Calculated properties

* monoclinic HgCd3GeTe6 (P2_1): Boltzmann equation in r2SCAN off-diagonal share of the lattice thermal conductivity at 300 K from r2SCAN Boltzmann transport 8.42 %, anisotropy factor κ_lat(max)/κ_lat(min) at T = 300 K from the BTE with the r2SCAN meta-GGA 1.11, lattice contribution to the thermal conductivity along the least conducting axis at 300 K, calculated by solving the BTE with the r²SCAN functional 0.97 W/m-K, mean relative spectral width of the phonon modes at 300 K from Boltzmann transport theory at the r²SCAN level 2.60 %, orientationally averaged κ_lat at 300 K from r2SCAN 1.02 W/m-K
* orthorhombic MnCo3Ga12 (Amm2), double counting: fixed, bands: pbesol, kelvin: 600: PBEsol+DMFT at 600 K with a fixed double counting, paramagnetic paramagnetic DMFT band gap 0.0 eV, m*/m_band (DMFT) 1.36, DMFT electronic specific heat coefficient per formula unit 27.6 mJ/(mol K²), long-time local moment from DMFT 0.59 Bohr magnetons, instantaneous on-site magnetic moment m_inst (DMFT) 1.97 Bohr magnetons
* monoclinic BaSrTiSe4 (P2_1/m), conduction-band electrons: r2SCAN+SOC thermopower at 600 K for a doping level of 1e+18 cm⁻³ -669 uV/K, thermopower at 600 K for a doping level of 1e+19 cm⁻³ -471 uV/K, thermopower at 600 K for a doping level of 1e+20 cm⁻³ -274 uV/K, thermopower at 600 K for a doping level of 1e+21 cm⁻³ -93 uV/K
* monolayer GeS on CoSi2(111): r2SCAN+rVV10 (remark: the sheet didn't stay whole) work per unit area to rigidly separate the interface 1.24 J/m^2, vertical separation dz at the interface 2.23 angstrom, WF of the contact 5.26 eV, VL shift on addition of the two-dimensional layer -0.860 eV
* hemusite (Cu6SnMoS8): DD-r2SCANH with spin-orbit coupling computed band gap 1.64 eV
* tetragonal Li4SrN2 (I4_1/amd), temp. 300 K: r²SCAN frequency below which phonons contribute 50% of κL in 100 nm grains 159 cm-1, frequency below which phonons contribute 90% of κL in 100 nm grains 406 cm-1
* tetragonal Sc2CuAl8 (P4/mmm): r²SCAN scandium electric field gradient (Vzz) -0.33 ×10²¹ V/m², η of the EFG at Sc 0.00, Sc quadrupolar coupling magnitude 1.74 MHz, highest Sc NQR frequency 0.373 MHz, copper electric field gradient (Vzz) 0.82 ×10²¹ V/m², η of the EFG at Cu 0.00
* tetragonal HfZrGe2O8 (I-4): GGA-PBEsol formation energy per atom -2.72 eV per atom
* CdBeS2 (P-4m2), holes: HSE06+SOC thermopower at 300 K for a doping level of 1e+18 cm⁻³ 534 uV/K, thermopower at 300 K for a doping level of 1e+19 cm⁻³ 340 uV/K, thermopower at 300 K for a doping level of 1e+20 cm⁻³ 167 uV/K, thermopower at 300 K for a doping level of 1e+21 cm⁻³ 49 uV/K
* cubic Co2NbSn: r²SCAN (remark: metallic, and in good metals electrons carry most of the heat) B/G ratio 2.19, vl 5.67 km s⁻¹, transverse speed of sound 3.02 km s⁻¹, mean sound velocity vm 3.38 km s⁻¹, characteristic Debye temperature Θ 411 K, minimal lattice thermal conductivity (k_min) 1.1 W/m-K
* orthorhombic SrHgNb2O7 (Imma): HSE volume 13.2 A^3/atom
* hexagonal Cs2Mo3As3 (P-6m2): r2SCAN+rVV10 DOS at the Fermi level 0.35 per eV per atom
* CuCrO4 (C2/c), neutral Cu vacancy, 36-atom cell, from the pure elements: HSE (remark: doubtful: it includes the strain energy of another functional's geometry) formation enthalpy 2.29 eV
* tetragonal Hf2In (I4/mcm), (112) slab: r2SCAN+rVV10 γ_surf 1.71 J/m^2
* tetragonal ScNbSi2O8 (I-4m2): r²SCAN one-dimensional rms displacement of Sc atoms at 298 K 0.058 angstrom, one-dimensional rms displacement of Nb atoms at 298 K 0.049 angstrom, one-dimensional rms displacement of Si atoms at 298 K 0.053 angstrom, one-dimensional rms displacement of O atoms at 298 K 0.073 angstrom
* wolframite-type ScNbO4 (P2/c), p-type carriers: r2SCAN+SOC thermopower at 900 K for a doping level of 1e+18 cm⁻³ 879 uV/K, thermopower at 900 K for a doping level of 1e+19 cm⁻³ 680 uV/K, thermopower at 900 K for a doping level of 1e+20 cm⁻³ 482 uV/K, thermopower at 900 K for a doping level of 1e+21 cm⁻³ 285 uV/K